DFT results

When FeSn3Te in Pm-3m is calculated with r2SCAN+rVV10, the elastic constant (C11) is 140 GPa, the elastic constant (C12) is 48.6 GPa and the elastic constant (C44) is 39.7 GPa.